DFT results

Fr₂HBr (R3̄m, no. 166); r2SCAN+rVV10; hole effective mass in the ab plane 4.2 m_0; m*h,∥c 7.5 m_0